{"formula": "Sc₃BTl", "sg": "Pm-3m", "xc": "GGA-PBE", "volume of the conventional unit cell (5 atoms) [Å³]": 103.2, "volume per atom [Å³]": 20.65}
{"formula": "Cs₂ZrBr₄F₂", "sg": "C2/m", "xc": "r2SCAN+rVV10", "volume of the conventional unit cell (18 atoms) [Å³]": 551.3}
{"formula": "magnesium cadmium mercury sulfide MgCd₂HgS₄", "sg": "P3m1", "xc": "PET-MAD-S 1.6+D3(BJ) (machine-learned potential)", "volume of the conventional unit cell (8 atoms) [Å³]": 196.0}
{"formula": "titanium vanadium oxide TiVO₄", "sg": "P4₂/m", "xc": "r²SCAN", "volume of the conventional unit cell (24 atoms) [Å³]": 297.1, "volume per atom [Å³]": 12.38}